First-principles data

Within r2SCAN, Y<sub>2</sub>Ga<sub>12</sub>Al [P4/nbm, tetragonal] is found to have a unit cell volume (30 atoms) of 569.4 Å³ and a volume per atom of 18.98 Å³.